Computed values

MgCu<sub>4</sub>P<sub>2</sub> (space group R-3m), uniaxially strained by -2% along [11-20] / PBEsol / volume: 13.4 Å3/atom